r²SCAN gives Ca2YBiO6 [R3] (at 600 K) a cubic forces at classical thermal displacements percent of harmonic of 23, a four phonon percent of heat carrying phonons scattering of 6 and a tunnelling percent of conductivity of 12.
r²SCAN predicts that tetragonal Fe2Ag2Sr3O5Se2 [#139] (temperature: 300 K) has a cubic forces at classical thermal displacements percent of harmonic of 17, a four phonon percent of heat carrying phonons scattering of 16 and a tunnelling percent of conductivity of 28.
r²SCAN predicts that tetragonal Pt4Zr3Sb4 [#121] (temperature: 300 K) has a cubic forces at classical thermal displacements percent of harmonic of 14, a four phonon percent of heat carrying phonons scattering of 3 and a tunnelling percent of conductivity of 1.
r²SCAN gives tetragonal PbO2 [#141] (temperature: 300 K) a cubic forces at classical thermal displacements percent of harmonic of 16, a four phonon percent of heat carrying phonons scattering of 19 and a tunnelling percent of conductivity of 7.
r2SCAN+U gives brannerite-type V2CoO6 (temperature: 300 K) a cubic forces at classical thermal displacements percent of harmonic of 15, a four phonon percent of heat carrying phonons scattering of 9 and a tunnelling percent of conductivity of 10.
r²SCAN predicts that chalcopyrite CuBSe2 [I-42d] (at 300 K) has a cubic forces at classical thermal displacements percent of harmonic of 17, a four phonon percent of heat carrying phonons scattering of 6 and a tunnelling percent of conductivity of 3.
r²SCAN predicts that TmCuS2 [Pnma] (at 300 K) has a cubic forces at classical thermal displacements percent of harmonic of 22, a four phonon percent of heat carrying phonons scattering of 19 and a tunnelling percent of conductivity of 9.
r²SCAN gives tetragonal HoPS4 [#142] (temperature: 600 K) a cubic forces at classical thermal displacements percent of harmonic of 23, a four phonon percent of heat carrying phonons scattering of 11 and a tunnelling percent of conductivity of 36.
r²SCAN predicts that rhombohedral NbCu3SeS3 [#160] (temperature: 300 K) has a cubic forces at classical thermal displacements percent of harmonic of 19, a four phonon percent of heat carrying phonons scattering of 9 and a tunnelling percent of conductivity of 2.
r2SCAN+U gives hexagonal CoAgO2 [#194] (temperature: 600 K) a cubic forces at classical thermal displacements percent of harmonic of 19, a four phonon percent of heat carrying phonons scattering of 13 and a tunnelling percent of conductivity of 3.
r²SCAN gives BeCN2 [I-42d] (at 300 K) a cubic forces at classical thermal displacements percent of harmonic of 14, a four phonon percent of heat carrying phonons scattering of 9 and a tunnelling percent of conductivity of 3.
r²SCAN gives Mg2Si [Pnma] (at 300 K) a cubic forces at classical thermal displacements percent of harmonic of 21, a four phonon percent of heat carrying phonons scattering of 14 and a tunnelling percent of conductivity of 14.
r²SCAN predicts that rhombohedral YOF [#166] (temperature: 600 K) has a cubic forces at classical thermal displacements percent of harmonic of 21, a four phonon percent of heat carrying phonons scattering of 10 and a tunnelling percent of conductivity of 15.
r²SCAN gives sulvanite-type VCu3Se4 (temperature: 300 K) a cubic forces at classical thermal displacements percent of harmonic of 19, a four phonon percent of heat carrying phonons scattering of 13 and a tunnelling percent of conductivity of 1.
r²SCAN gives monoclinic TiBaO3 [#15] (temperature: 300 K) a cubic forces at classical thermal displacements percent of harmonic of 15, a four phonon percent of heat carrying phonons scattering of 19 and a tunnelling percent of conductivity of 31.
r²SCAN gives orthorhombic RhInZnO4 [#74] (temperature: 600 K) a cubic forces at classical thermal displacements percent of harmonic of 23, a four phonon percent of heat carrying phonons scattering of 10 and a tunnelling percent of conductivity of 4.
r²SCAN gives tetragonal Ga4BaSb2O12 [#87] (temperature: 600 K) a cubic forces at classical thermal displacements percent of harmonic of 18, a four phonon percent of heat carrying phonons scattering of 10 and a tunnelling percent of conductivity of 25.
r2SCAN+rVV10 gives SbAsTe3 [Pnma] (at 300 K) a cubic forces at classical thermal displacements percent of harmonic of 20, a four phonon percent of heat carrying phonons scattering of 11 and a tunnelling percent of conductivity of 18.
r2SCAN+U+rVV10 predicts that CdI2-type VI2 [#164] (temperature: 600 K) has a cubic forces at classical thermal displacements percent of harmonic of 28, a four phonon percent of heat carrying phonons scattering of 16 and a tunnelling percent of conductivity of 1.
r2SCAN+rVV10 predicts that orthorhombic MgSrBaAs2 [#36] (temperature: 300 K) has a cubic forces at classical thermal displacements percent of harmonic of 18, a four phonon percent of heat carrying phonons scattering of 4 and a tunnelling percent of conductivity of 4.
r²SCAN predicts that monoclinic RuInO4 [#14] (temperature: 600 K) has a cubic forces at classical thermal displacements percent of harmonic of 22, a four phonon percent of heat carrying phonons scattering of 10 and a tunnelling percent of conductivity of 9.
r2SCAN+rVV10 predicts that rhombohedral ScYBa3S6 [#167] (temperature: 600 K) has a cubic forces at classical thermal displacements percent of harmonic of 23, a four phonon percent of heat carrying phonons scattering of 10 and a tunnelling percent of conductivity of 22.
r²SCAN predicts that trigonal Mg4Sb2O9 [#165] (temperature: 600 K) has a cubic forces at classical thermal displacements percent of harmonic of 20, a four phonon percent of heat carrying phonons scattering of 5 and a tunnelling percent of conductivity of 13.
r²SCAN predicts that orthorhombic ordered Sn0.25Ge0.75O2 [#71] (temperature: 600 K) has a cubic forces at classical thermal displacements percent of harmonic of 15, a four phonon percent of heat carrying phonons scattering of 8 and a tunnelling percent of conductivity of 7.